Formula & Symmetry & Case & Functional & Remark & Result \\
\hline
Pt5Zn2Ge & Pbam & - & r²SCAN & - & unscreened plasma energy of the conduction electrons 3.13 eV; lowest principal unscreened plasma frequency 2.72 eV; energy of the lowest plasmon mode 18.51 eV; plasmonic figure of merit −ε′/ε″ at 633 nm 0.45; solar absorptance α$_{s}$ (opaque) 36 %; daylight transmission at 10 nm thickness 19 % \\
(010) triclinic Pr$_{12}$Si$_{5}$Se$_{28}$ surface & P1 & - & r2SCAN+rVV10 & may be polar & surface formation energy 0.72 J m-2 \\
monoclinic Li$_{2}$HfS$_{3}$ & C2/c & - & r2SCAN shifted to the HSE06 gap & - & principal refractive index at 589 nm (3° from a) 2.66; real part of the refractive index for E ∥ b at 589 nm 2.78; refractive index at 589 nm approximately along c* 2.85 \\
tetragonal Ta$_{5}$As$_{4}$ & I4/m & - & PBEsol + spin-orbit coupling & - & electron–phonon coupling constant λ 0.31; relative contribution of the three lowest phonon branches to λ 18 %; superconducting T$_{c}$ 0.00 K; T$_{c}$^aniso 0.00 K; Sommerfeld constant γ including the electron-phonon factor (1 + λ) 9.9 mJ/(K² mol of formula units); spin-summed density of states at the Fermi energy 0.35 per eV per atom \\
monoclinic Y$_{6}$GaTe$_{3}$S$_{2}$ & C2/m & - & r2SCAN+rVV10 & - & imaginary part of the interband dielectric function at 3 eV 6.3; imaginary part of the interband dielectric function at 5 eV 7.7 \\
monoclinic Mg$_{4}$Ga$_{5}$ & C2/m & - & r²SCAN & - & C$_{11}$ 94.1 GPa; C$_{12}$ 28.6 GPa; C$_{13}$ 49.4 GPa; C$_{22}$ 95.0 GPa; C$_{23}$ 36.0 GPa; C$_{33}$ 69.7 GPa \\
Ag2TaXeF11 & Cm & - & HSE & - & calculated direct band gap 2.41 eV \\
RbBa2Nb3O10 & P4/mmm & - & r2SCAN shifted to the HSE06 gap & - & n$_{∞}$ 2.06; optical dielectric constant 4.25; index of refraction at 589 nm 2.12; zero-frequency electronic birefringence Δn(0) 0.023; double refraction for 589 nm light 0.012; Abbe value 24 \\
2H-LiNbSe$_{2}$ & P6$_{3}$/mmc & - & HSE & - & calculated bandgap 1.01 eV \\
orthorhombic MoPtGa & Cmmm & +2% uniaxial strain along [100], other dimensions held & HSE & doubtful: it relaxed to a cell whose proportions differ from the given one's by over 8% & calculated bandgap 0.00 eV \\
GaAlNP & R3m & -0.5% biaxial strain in the (0001) plane & TM & - & V/N 15.3 Å^3/atom \\
tetragonal BaMg$_{8}$Ag$_{4}$ & I4/mmm & - & r²SCAN & - & spectral extent of optical hyperbolicity 0.00 eV; ⟨ε$_{2}$^inter⟩ (800–2500 nm) 47 \\